First-principles data

- Ca2Ge7O16 in P-4b2: r²SCAN (remark: no self-trapped carrier was found) electron self-trapping energy 0.00 eV, self-trapping energy of an electron on a metal or metalloid 0.00 eV